DFT results

r²SCAN+rVV10 predicts that Fm-3m palladium(111) grown on P-3m1 Ba₅Nb₄O₁₅(0001) has a minimum interfacial distance of 2.40 angstrom and an interface dipole of 2.33 eV.
r²SCAN gives tetragonal Sc₂PdPt₉ in P4/mmm an electric field gradient Vzz at Sc of -0.41 ×10²¹ V/m², a (Vxx − Vyy)/Vzz at the Sc site of 0.00, a magnitude of e²qQ/h at the Sc site of 2.18 MHz, a highest nuclear quadrupole resonance frequency of scandium of 0.468 MHz, an electric field gradient Vzz at Pd of -3.09 ×10²¹ V/m² and a (Vxx − Vyy)/Vzz at the Pd site of 0.00.
r²SCAN+rVV10 shifted to the HSE06 gap predicts that C8H15FN6O4S in P-1 has an optical absorption edge at 1 μm⁻¹ (direct transitions only) of 4.61 eV, a calculated E_onset − Eg of 0.07 eV, an optical absorption edge at 10 μm⁻¹ (direct transitions only) of 4.66 eV, a direct contribution to the absorption coefficient at 589 nm of 0.00 per μm and a η_max of an ideal 0.5 μm thick solar cell (direct transitions only) of 0.0 %.
DFT-LDA gives Ta substituting for Zr in rock-salt ZrN in Fm-3m (1 in 27) a density of states N(E) averaged over approximately EF ± 0.4 eV of 0.329 states/eV per atom.